First-principles data

[r²SCAN+U] K3BaCe2O6 (space group C2/m, No. 12): μ_Ce = 0.49 Bohr magnetons
[hybrid DFT (HSE06)] Cu2InGaS4(101) surface (space group I-4, No. 82), S-terminated, with Ga beneath, from the bulk band edges: surface electron affinity χ = 4.35 eV
[r²SCAN+rVV10 shifted to the HSE06 gap] BaLuAgSe2S (space group Cmcm): zero-frequency electronic refractive index = 2.53, electronic dielectric constant = 6.40, optical constant n at 589 nm = 2.69, long-wavelength birefringence = 0.053, birefringence at 589 nm = 0.074, photon energy at which the direct absorption coefficient reaches 1 μm⁻¹ = 2.73 eV
[DFT (r2SCAN)] Ir2Si (space group P2/m, No. 10): enthalpy of formation = -0.37 eV per atom
[DFT (PBEsol)] CoPt5Cu4 (space group P4/mmm): polycrystalline transverse sound velocity = 2.262 km/s, Debye temperature (elastic) = 319.9 K
[r²SCAN+U] InMoO4 (space group C2/c, No. 15), at 600 K: cubic force at classical thermal amplitudes (% of harmonic) = 20, Γ_4ph as a percentage of Γ_total for heat-carrying phonons = 18, percentage contribution of tunneling to thermal conductivity = 25
[r²SCAN, of the electrons alone, at long wavelengths] pyrochlore silver antimonate: birefringence δ = 0.000, index of refraction = 2.064
[DFT (r2SCAN)] La2Ni2Zn3Al (space group Cm), (001) surface, ending in half a plane of Zn over La and, on the other side, ending in half a plane of Zn over Zn and LaNi: average surface energy = 1.29 J m-2, mean direction-averaged surface stress (tensile positive) = 0.8 N/m
[r²SCAN0] MgGaF5 (space group C2221): theoretical band gap = 9.93 eV
[HSE06 + SOC] ScTiTaO6 (space group P42nm, No. 102), CB electrons: Seebeck coefficient S at T = 300 K and doping concentration 1e+18 cm⁻³ = -679 μV K⁻¹, Seebeck coefficient S at T = 300 K and doping concentration 1e+19 cm⁻³ = -481 μV K⁻¹, Seebeck coefficient S at T = 300 K and doping concentration 1e+20 cm⁻³ = -285 μV K⁻¹, Seebeck coefficient S at T = 300 K and doping concentration 1e+21 cm⁻³ = -105 μV K⁻¹
[PBEsol+D3] SrO4Cl2 (space group Ccce), sheet, 2 layers: surface electron affinity χ = 2.52 eV
[DFT (r2SCAN)] La8RhIn2 (space group C2/m): shear modulus = 14.9 GPa, E = 40.0 GPa, Poisson coefficient = 0.34, volumetric mass density = 6.88 g/cc, bulk modulus = 41.8 GPa, universal anisotropy index A^U = 1.0
[r²SCAN+rVV10] RbLa2Br7 (space group Cmmm, No. 65): conduction-band effective mass = 50.00 mₑ
[r²SCAN+rVV10 and r²SCAN] indium(III) sulfide (space group Cmc21, No. 36): vibrational frequency with the highest IR intensity = 236 cm⁻¹, IR intensity of the most intense mode = 377 km/mol, ΣI_IR = 1805 km/mol, highest longitudinal-optic (LO) polar mode frequency = 381 cm⁻¹
[r²SCAN+rVV10] CdSnAs2 (space group P-4m2), (101) surface, ending in half a plane of As over CdSn: work function Φ = 5.08 eV
[DFT (r2SCAN)] boron carbide (space group Cm, No. 8), hole self-trapping (remark: no self-trapped carrier was found): trapping energy = 0.00 eV